## hexagonal NiMo2N3 (P63/mmc)
r2SCAN meta-GGA results
total magnetic moment: 0.00 μB/formula unit

## hexagonal URu4B (P6/mmm)
DFT-LDA results
remark: another spin order may be lower
total magnetic moment: 0.74 μB/formula unit

## rhombohedral CdInAsS (R3m)
r2SCAN meta-GGA results
total magnetic moment: 0.00 μB/formula unit

## BaCa3Os6Si6 (P4mm)
r2SCAN meta-GGA results
total magnetic moment: 0.00 μB/formula unit

## trigonal CaAl2C2 (P-3m1)
DFT (PBEsol) results
total magnetic moment: 0.00 μB/formula unit

## monoclinic Cu2RuO6 (P2/m)
r2SCAN meta-GGA results
total magnetic moment: 0.00 μB/formula unit

## triclinic RbNdTa2O6 (P1)
r2SCAN meta-GGA results
remark: 4f moments left out
total magnetic moment: 0.00 μB/formula unit

## kyawthuite (bismuth antimonate) (C2/c)
r2SCAN meta-GGA results
total magnetic moment: 0.00 μB/formula unit